{"formula": "orthorhombic AlPd6Sc5", "sg": "Immm", "xc": "r2SCAN meta-GGA", "reflection dip wavelength λ_dip [nm]": 410, "reflectance R(λ_dip) [%]": 26}
{"formula": "tetragonal Au2PdSn", "sg": "P4/mmm", "xc": "r2SCAN meta-GGA", "reflection dip wavelength λ_dip [nm]": 510, "reflectance R(λ_dip) [%]": 44}
{"formula": "tetragonal AuCuHf", "sg": "I4mm", "xc": "r2SCAN meta-GGA", "reflection dip wavelength λ_dip [nm]": 650, "reflectance R(λ_dip) [%]": 47}
{"formula": "ScHfRu2", "sg": "Fm-3m", "xc": "r2SCAN meta-GGA", "reflection dip wavelength λ_dip [nm]": 430, "reflectance R(λ_dip) [%]": 43}
{"formula": "tetragonal In3LaPt", "sg": "I4mm", "xc": "r2SCAN meta-GGA", "reflection dip wavelength λ_dip [nm]": 450, "reflectance R(λ_dip) [%]": 50}
{"formula": "tetragonal Ni5S4", "sg": "I-42m", "xc": "r2SCAN meta-GGA", "reflection dip wavelength λ_dip [nm]": 460, "reflectance R(λ_dip) [%]": 45}
{"formula": "cubic tin monophosphide", "xc": "r2SCAN meta-GGA", "reflection dip wavelength λ_dip [nm]": 510, "reflectance R(λ_dip) [%]": 65}
{"formula": "tetragonal Ga3La2SiZn4", "sg": "P-4m2", "xc": "r2SCAN meta-GGA", "reflection dip wavelength λ_dip [nm]": 690, "reflectance R(λ_dip) [%]": 55}